Calculated properties

A defect pair of a Cl substitutional on O and a Fe substitutional on Ga in β-Ga2O3 (C2/m, monoclinic) was studied in r2SCAN, where its transition level above valence band (+1/0) equals 2.46 eV.

Y3SiN (Cmcm, orthorhombic) was studied in r2SCAN, where its formation energy equals -1.12 eV/atom.

Within r2SCAN, Ta5Si3 on SiGe(001) is found to have an interface energy of 1.47 J/m².

SnPt6Te2 (I4mm, tetragonal) was studied in r2SCAN, where its shear modulus equals 32.5 GPa, its Young's modulus equals 90.8 GPa, its Poisson ratio equals 0.40, its density equals 14.9 g/cm³, its hydrostatic bulk modulus equals 145 GPa and its universal anisotropy index equals 0.15.

WZrO4 (P2/c, monoclinic) was studied in r2SCAN, where its largest atomic moment equals 0.77 μB, its magnetisation equals 0.00 T and its lead of parallel spins over the best other order equals -6 meV per magnetic atom.

Ga2BaSe2S2 (Cccm, orthorhombic) was studied in r2SCAN+rVV10, where its electrons per atom (filled shells, Ba 5p) equals 6.0, its band centre from the valence band top (filled shells, Ba 5p) equals -12.03 eV, its electrons per atom (filled shells, Ga 4s) equals 1.0, its band centre from the valence band top (filled shells, Ga 4s) equals -6.80 eV, its electrons per atom (filled shells, Ga 4p) equals 1.7 and its electrons per atom (filled shells, Se 4p) equals 4.7.

Within r2SCAN+rVV10, KP2Po (P21/m, monoclinic) is found to have a nearest neighbours (P–P) of 2.22 Å, a nearest neighbours (P–Po) of 2.61 Å and a nearest neighbours (K–P) of 3.38 Å.

Mg17CuAl11 (Cm) was studied in r2SCAN, where its states at the Fermi level per eV per atom of its element (Cu 3d) equals 0.070 and its states at the Fermi level per eV per atom of its element (Al 3p) equals 0.30.

Within rVV10, a sheet of LaGeI (P-3m1) (1 layer) is found to have a cleavage energy of 0.28 J/m2.

Within r2SCAN, BaCaGa4O8 (Imm2) is found to have a rms displacement along one axis at 298 K (Ba) of 0.100 Å, a rms displacement along one axis at 298 K (Ca) of 0.088 Å, a rms displacement along one axis at 298 K (Ga) of 0.076 Å and a rms displacement along one axis at 298 K (O) of 0.099 Å.

CsSb2Se4 (P-1, triclinic) was studied in HSE06, where its calculated least direct gap equals 1.95 eV and its calculated band gap with spin-orbit coupling equals 1.55 eV.

Within r2SCAN, Cu2ZnGeTe4 (I-42m) is found to have a formation energy of -0.24 eV/atom.

Fe4CaSb12 (Im-3, cubic) was studied in LDA, where its density of states within about 0.4 eV of the Fermi level equals 0.685 states/eV per atom, its spin polarisation near the Fermi level equals -59.01 % and its largest spin moment on one atom equals 0.667 μB.

Within r2SCAN+rVV10 shifted to the HSE06 gap, FrCmS2 (R-3m, rhombohedral) is found to have a refractive index at long wavelengths of 2.26, an electronic permittivity of 5.13, a refractive index at 589 nm of 2.39, a birefringence at long wavelengths of 0.089, a birefringence at 589 nm of 0.120 and a Abbe number of 12.

Within r2SCAN shifted to the HSE06 gap, TaK2H7 (C2/c, monoclinic) is found to have a refractive index at long wavelengths of 1.94, an electronic permittivity of 3.75, a refractive index at 589 nm of 2.01, a birefringence at long wavelengths of 0.189, a birefringence at 589 nm of 0.273 and a Abbe number of 16.

YScAg (I4mm) was studied in r2SCAN, where its magnetisation equals 0.24 T and its spin polarisation at Fermi level equals 20 %.